Computed values

Sn2Au8Pd [Immm, No. 71]
functional: r2SCAN
V/N: 19.1 Å3/atom

Ga2CuY [Cmcm, No. 63]
functional: r2SCAN
B0: 95 GPa

calcium fluorotitanate [C2/m, No. 12]
functional: r2SCAN
mean high-frequency relative permittivity: 2.050
isotropically averaged refractive index n(λ → ∞): 1.432

AuNiSr2As2 [P-6m2, No. 187]
functional: r2SCAN
remark: metallic, and in good metals electrons carry most of the heat
ratio of bulk modulus to shear modulus: 1.92
longitudinal sound velocity: 4.08 km s⁻¹
transverse speed of sound: 2.26 km s⁻¹
average acoustic velocity: 2.52 km s⁻¹
Debye temperature (ΘD): 262 K
κL,min: 0.59 W m⁻¹ K⁻¹